[HSE06 hybrid DFT] BaAg₅ in F-43m, no. 216: cell volume V (24 atoms) = 542.6 Å³, volume per atom = 22.61 Å³
[SevenNet-l3i5 (machine-learned potential)] Bi₃SbO₂S₄ in Cm, no. 8: unit cell volume (Z = 2) = 475.2 Å³
[PET-OMat-S (machine-learned potential)] Ti₂Co₃NiSi₄ in C222, no. 21: unit cell volume = 257.2 Å³, number of formula units Z = 2
[r2SCAN meta-GGA] Pr2GeS in P4/mmm: volume of the conventional unit cell = 107.1 Å³, number of formula units Z = 1
[r2SCAN meta-GGA] Mg₂NiMn₃O₈ in P-1, no. 2: unit cell volume (Z = 1) = 145.9 Å³
[B3LYP] BiCu₁₆Zn₇AlGe₇S₃₂ in Cm, no. 8: conventional cell volume (128 atoms) = 2586 Å³, volume per atom = 20.20 Å³
[HSE06 hybrid DFT] Eu₂H₃Cl in P-3m1, no. 164: cell volume V (Z = 1) = 98.49 Å³
[HSE06 hybrid DFT] YAgP in P-6m2: volume of the conventional unit cell = 60.11 Å³, number of formula units Z = 1
[PET-OMAD-S (machine-learned potential)] cubic perovskite RbZnF3 in Pm-3m: cell volume (Z = 1) = 69.31 Å³
[non-SCC DFTB (tight binding)] silicon carbide in R-3m, no. 166: cell volume V (hexagonal axes) = 132.2 Å³, number of atoms in the cell = 12
[r2SCAN meta-GGA] NiPd₄Pt₈Al in R-3m, no. 166: cell volume V (hexagonal axes) = 1242 Å³, number of formula units Z = 6
[r2SCAN meta-GGA] Na₅AmO₄ in Immm, no. 71: unit-cell volume = 297.6 Å³, number of atoms in the cell = 20, volume per atom = 14.88 Å³
[r2SCAN meta-GGA] BaLaSbO4 in I4mm: unit cell volume (14 atoms) = 257.2 Å³, volume per atom = 18.37 Å³
[r2SCAN meta-GGA] CuNbSe2 in P63mc: unit cell volume (8 atoms) = 150.9 Å³
[MACE-MPA-0 (machine-learned potential)] PbHg₂S₃ in P3m1, no. 156: unit cell volume = 179.7 Å³, number of formula units Z = 1
[r²SCAN0] SrHfTeO6 in P312: volume of the unit cell = 130.0 Å³, number of formula units Z = 1
[DFT (PBEsol)] La₆WO₁₂ in R-3, no. 148: unit cell volume (hexagonal axes) = 892.1 Å³, number of formula units Z = 3
[r2SCAN meta-GGA] Ag₂CdSiO₄ in I-4, no. 82: volume of the unit cell = 213.6 Å³, number of atoms in the cell = 16, volume per atom = 13.35 Å³
[r2SCAN meta-GGA] AcNiGe₂ in Cmcm, no. 63: unit cell volume (Z = 4) = 335.7 Å³
[DFT (PBEsol)] L12 ScPt₃ in Pm-3m, no. 221: unit cell volume = 61.76 Å³, number of formula units Z = 1, volume per atom = 15.44 Å³
[r2SCAN meta-GGA] RbIr₂P₂ in I4/mmm, no. 139: volume of the unit cell (10 atoms) = 212.5 Å³
[r2SCAN meta-GGA] InGaP₂ in P3m1, no. 156: unit-cell volume = 92.22 Å³, number of formula units Z = 1, volume per atom = 23.05 Å³
[CHGNet 0.3.0 (machine-learned potential)] CsCl-type LaZn in Pm-3m: unit cell volume = 53.03 Å³, number of formula units Z = 1
[r2SCAN meta-GGA] Y₄RuCd in F-43m, no. 216: unit cell volume = 2527 Å³, number of formula units Z = 16, volume per atom = 26.32 Å³